Q: What does r²SCAN give for hexagonal Ru3Sc3SiAs2 (#189)?
A: The minimum Ru–Si interatomic distance is 2.43 Å, the minimum Ru–As interatomic distance is 2.61 Å and the minimum Sc–Si interatomic distance is 2.73 Å.

Q: What does r2SCAN + spin-orbit coupling give for SnP2S6 (R3)?
A: The electrical conductivity per relaxation time σ/τ of the undoped material at 900 K is 0.00067 ×10¹⁸ per Ω m s.